Computed values

TmMoO4 (space group C2/c)
functional: hybrid HSE06, quasi-harmonic to first order, at constant pressure, with the electrons' part, if any
specific heat at constant pressure at 300 K calculated with HSE06: 114.6 J/(mol K)